Calculated properties

Crystal  Space group  Method  Calculated band gap [eV]
C10H24N2O2  P21  HSE  6.25